Simulation summary

| compound | space group | theory | remark | result | measured |
|---|---|---|---|---|---|
| fcc copper (Cu) | - | PBEsol | doubtful | isobaric heat capacity at room temperature 24.17 J/(mol K); entropy S at T = 298.15 K 30.97 J/(mol K) | heat capacity = 24.5 J/(mol K) (solid), standard entropy = 33.17 J/(mol K) (298 K) |
| ScYGaN3 | P3m1 | PBEsol | - | isobaric heat capacity at room temperature 122.58 J/(mol K); entropy S at T = 298.15 K 119.76 J/(mol K); orientationally averaged refractive index in the long-wavelength limit 3.133 | - |
| ordered Sn₀.₅Ge₀.₅ | F-43m | PET-OMAD-S (machine-learned potential) | - | isobaric heat capacity at room temperature 23.85 J/(mol K); entropy S at T = 298.15 K 39.67 J/(mol K) | - |
| body-centered cubic lithium metal (Li) | - | PBEsol | - | isobaric heat capacity at room temperature 23.45 J/(mol K); entropy S at T = 298.15 K 27.25 J/(mol K) | heat capacity = 24.6 J/(mol K) (bcc, 298 K), standard entropy = 28.4 J/(mol K) (298 K) |